Calculated properties

According to HSE06 + spin-orbit coupling, AuGeP [C2] has a thermoelectric power of the undoped crystal at 300 K with density-of-states scattering of -406 uV/K, a thermoelectric power of the undoped crystal at 600 K with density-of-states scattering of -229 uV/K and a thermoelectric power of the undoped crystal at 900 K with density-of-states scattering of -137 uV/K.

According to r2SCAN + spin-orbit coupling, electrons as charge carriers in KSb2 [C2/m] (remark: The undoped crystal's own electrons and holes change the coefficient by 10 μV/K or more up to 10¹⁸ per cm³ at 600 K and up to 10¹⁹ at 900 K, and the second set's often at heavier doping and lower temperature too. Those values hang on the gap, and on giving electrons and holes the same relaxation time. r2SCAN usually makes a gap too narrow. HSE06 gives these bands a gap of 0.64 eV) has a maximum PF/τ at 300 K with a Seebeck coefficient of at least 100 μV/K in magnitude of 3.8 ×10¹⁰ W/(m K² s) and a maximum PF/τ at 600 K with a Seebeck coefficient of at least 100 μV/K in magnitude of 25 ×10¹⁰ W/(m K² s).

According to AMSET without the carriers' screening of phonons (r2SCAN's bands fitted to HSE06's, with spin-orbit coupling), ZnAs2Cl2 [R-3m] (temperature: 900, bands: hse06, carriers: electrons, doping: 19) has a polar optical phonon scattering rate of electrons in the pure crystal at 900 K of 249.3 per ps and an AMSET-predicted Seebeck coefficient α at 900 K for 10¹⁹ cm⁻³ electron doping of -521 uV/K.

According to r2SCAN, GaFeZr [Imma] has a g(EF) of 0.59 per eV per atom.

At the M08-SO level, ordered Ba0.25Sr0.25Ca0.5Te2 [P422] shows a theoretical energy gap of 3.05 eV.

At the r2SCAN+DMFT at 600 K with a fixed double counting level, 1T-VSe2 [P-3m1] (double counting: fixed, kelvin: 600) shows a magnetic-ion PDOS normalized to the total DOS at the poorer DMFT gap edge (0 when the gap is absent or determined by a wide band) of 0.00 %.

At the r2SCAN level, Sc3S [Cmcm] shows a vibrational Helmholtz free energy at 50 K of 37 meV atom⁻¹, a vibrational Helmholtz free energy at 100 K of 35 meV atom⁻¹, a vibrational Helmholtz free energy at 200 K of 21 meV atom⁻¹, a vibrational Helmholtz free energy at 298 K of -4 meV atom⁻¹, a vibrational Helmholtz free energy at 600 K of -121 meV atom⁻¹ and a vibrational Helmholtz free energy at 1000 K of -335 meV atom⁻¹.

According to r2SCAN, Pd4Zn8In [Pmm2] has a mean Bader basin volume V_Bader of Pd of 17.8 Å^3, a mean Bader basin volume V_Bader of Zn of 13.0 Å^3 and a mean Bader basin volume V_Bader of In of 22.2 Å^3.

According to r2SCAN, Ca2CoIr3Ga4 [P-4m2] has a net magnetization of 0.00 μB per atom.

According to r2SCAN, In4Ti2Mg [I4/mmm] has a g(EF) of 0.35 per eV per atom.

At the r2SCAN level, BaMg4Ag4 [I4/m] shows a C16 of -0.8 GPa.

At the PBEsol level, TaNb5Co7 [R3m] shows a bulk modulus of 241 GPa.

At the PBEsol level, the V_Sc (q = 0) defect (site 1 of 2) in Ga12ZrSc3 [P4/mmm] (32-atom supercell) shows a density of states N(E) averaged over approximately EF ± 0.4 eV of 0.392 states/eV per atom.

According to r2SCAN+rVV10, Fr3AuSe2 [R-3c] has a mean Bader basin volume V_Bader of Fr of 46.7 Å^3, a mean Bader basin volume V_Bader of Au of 36.8 Å^3 and a mean Bader basin volume V_Bader of Se of 42.5 Å^3.

At the r2SCAN + spin-orbit coupling level, CsNa2Sn2Cl7 [Imm2] shows a spin splitting of the valence band of 11 meV, a coefficient α of the SOC-induced valence-band spin splitting of 0.44 eV Å, a spin splitting ΔCB of 150 meV and a spin-splitting parameter α of the conduction band of 1.9 eV Å.

According to r2SCAN, Sc3In deposited on SiGe(110) has an interface energy of -0.30 J/m2.